Computed values

We ran r²SCAN on Al₂PuSi₂ [No. 74] and found that its colour CIELAB (L*) is 82, its colour CIELAB (a*) is 0.00, its colour CIELAB (b*) is 2 and its colour CIELAB (C*) is 2.
We ran r²SCAN on Y2Ni2Au [Cmmm] and found that its colour CIELAB (L*) is 79, its colour CIELAB (a*) is 0.00, its colour CIELAB (b*) is 4 and its colour CIELAB (C*) is 4.
We ran r²SCAN on ZrIr2Zn [P4/mmm] and found that its colour CIELAB (L*) is 78, its colour CIELAB (a*) is -1, its colour CIELAB (b*) is 6 and its colour CIELAB (C*) is 6.
When Zr6C3ON2 [C2/m] is calculated with r²SCAN, the colour CIELAB (L*) is 72, the colour CIELAB (a*) is 14, the colour CIELAB (b*) is 35 and the colour CIELAB (C*) is 38.
We ran r²SCAN on Cu₂Ni₂Ca₃Sb₄ [No. 164] and found that its colour CIELAB (L*) is 66, its colour CIELAB (a*) is -5, its colour CIELAB (b*) is -8 and its colour CIELAB (C*) is 9.
When AgMgP [No. 194] is calculated with r²SCAN, the colour CIELAB (L*) is 75, the colour CIELAB (a*) is -3, the colour CIELAB (b*) is 0.00 and the colour CIELAB (C*) is 3.
We ran r²SCAN on Mg₂LaN₂ [No. 164] and found that its colour CIELAB (L*) is 48, its colour CIELAB (a*) is 8, its colour CIELAB (b*) is -11 and its colour CIELAB (C*) is 13.
We ran r²SCAN on Al₄Ga₃PdSr₂ [No. 115] and found that its colour CIELAB (L*) is 80, its colour CIELAB (a*) is -3, its colour CIELAB (b*) is -1 and its colour CIELAB (C*) is 3.
We ran r²SCAN on WV₆Ge [No. 200] and found that its colour CIELAB (L*) is 82, its colour CIELAB (a*) is 1, its colour CIELAB (b*) is 4 and its colour CIELAB (C*) is 4.
When ZnRh₅Ta₄ [No. 123] is calculated with r²SCAN, the colour CIELAB (L*) is 80, the colour CIELAB (a*) is -2, the colour CIELAB (b*) is 2 and the colour CIELAB (C*) is 3.
When BiIn₉Mg₂ [No. 123] is calculated with r²SCAN, the colour CIELAB (L*) is 95, the colour CIELAB (a*) is -1, the colour CIELAB (b*) is 0.00 and the colour CIELAB (C*) is 1.
We ran r²SCAN on Ir5AuZn6 [Immm] and found that its colour CIELAB (L*) is 78, its colour CIELAB (a*) is 0.00, its colour CIELAB (b*) is 2 and its colour CIELAB (C*) is 2.
We ran r²SCAN on GaAu₆La₂ [No. 164] and found that its colour CIELAB (L*) is 84, its colour CIELAB (a*) is -3, its colour CIELAB (b*) is 7 and its colour CIELAB (C*) is 8.
We ran r²SCAN on ZnCu₃Ba₂ [No. 69] and found that its colour CIELAB (L*) is 80, its colour CIELAB (a*) is 1, its colour CIELAB (b*) is 8 and its colour CIELAB (C*) is 8.
We ran r²SCAN on ErPdGa2 [Cmcm] and found that its colour CIELAB (L*) is 78, its colour CIELAB (a*) is -1, its colour CIELAB (b*) is 4 and its colour CIELAB (C*) is 4.
When MgZr2Al3 [R-3m] is calculated with r²SCAN, the colour CIELAB (L*) is 79, the colour CIELAB (a*) is 1, the colour CIELAB (b*) is 1 and the colour CIELAB (C*) is 2.
We ran r²SCAN on Rh6PdPt [P4/mmm] and found that its colour CIELAB (L*) is 92, its colour CIELAB (a*) is 0.00, its colour CIELAB (b*) is 2 and its colour CIELAB (C*) is 2.
When BaPtP [P213] is calculated with r²SCAN, the colour CIELAB (L*) is 70, the colour CIELAB (a*) is -3, the colour CIELAB (b*) is 0.00 and the colour CIELAB (C*) is 3.
We ran r²SCAN on Zn₃Zr₂Sc₃ [No. 71] and found that its colour CIELAB (L*) is 79, its colour CIELAB (a*) is -3, its colour CIELAB (b*) is 3 and its colour CIELAB (C*) is 4.
We ran r²SCAN on AlIr₂La₂ [No. 71] and found that its colour CIELAB (L*) is 73, its colour CIELAB (a*) is 4, its colour CIELAB (b*) is -3 and its colour CIELAB (C*) is 5.
We ran r²SCAN on Tl₃Tb₅ [No. 140] and found that its colour CIELAB (L*) is 70, its colour CIELAB (a*) is 10, its colour CIELAB (b*) is 8 and its colour CIELAB (C*) is 13.
We ran r²SCAN on TaV3Mn4 [Pmmm] and found that its colour CIELAB (L*) is 75, its colour CIELAB (a*) is 1, its colour CIELAB (b*) is -1 and its colour CIELAB (C*) is 2.
We ran r²SCAN on AlSc₆P₂Se₃ [No. 12] and found that its colour CIELAB (L*) is 65, its colour CIELAB (a*) is 4, its colour CIELAB (b*) is 5 and its colour CIELAB (C*) is 6.
When AlGa₂PdCa [No. 44] is calculated with r²SCAN, the colour CIELAB (L*) is 84, the colour CIELAB (a*) is -4, the colour CIELAB (b*) is 14 and the colour CIELAB (C*) is 14.
We ran r²SCAN on SrAu12 [I4/mmm] and found that its colour CIELAB (L*) is 82, its colour CIELAB (a*) is 3, its colour CIELAB (b*) is 16 and its colour CIELAB (C*) is 16.
When Y₅CS₅ [No. 12] is calculated with r²SCAN, the colour CIELAB (L*) is 54, the colour CIELAB (a*) is -4, the colour CIELAB (b*) is 7 and the colour CIELAB (C*) is 8.
We ran r²SCAN on NbV2Ru [P4/mmm] and found that its colour CIELAB (L*) is 84, its colour CIELAB (a*) is 1, its colour CIELAB (b*) is 5 and its colour CIELAB (C*) is 5.
We ran r²SCAN on Al₂ZnTi₃ [No. 123] and found that its colour CIELAB (L*) is 76, its colour CIELAB (a*) is 1, its colour CIELAB (b*) is 0.00 and its colour CIELAB (C*) is 1.
We ran r²SCAN on AuPtSb [No. 12] and found that its colour CIELAB (L*) is 85, its colour CIELAB (a*) is 0.00, its colour CIELAB (b*) is 5 and its colour CIELAB (C*) is 5.
When V5W2Al [I4/mmm] is calculated with r²SCAN, the colour CIELAB (L*) is 78, the colour CIELAB (a*) is 2, the colour CIELAB (b*) is 0.00 and the colour CIELAB (C*) is 2.
We ran r²SCAN on Pd₃Mg₉La [No. 12] and found that its colour CIELAB (L*) is 86, its colour CIELAB (a*) is -3, its colour CIELAB (b*) is 10 and its colour CIELAB (C*) is 11.
When La2PtAgZn [P21/m] is calculated with r²SCAN, the colour CIELAB (L*) is 78, the colour CIELAB (a*) is 0.00, the colour CIELAB (b*) is 12 and the colour CIELAB (C*) is 12.